formula  space group  functional  magnetic moment [μ_B/atom]
rhombohedral TiMnO₃  R-3c, no. 167  r²SCAN+U  0.0
orthorhombic NbBC  Cmcm, no. 63  r2SCAN  0.0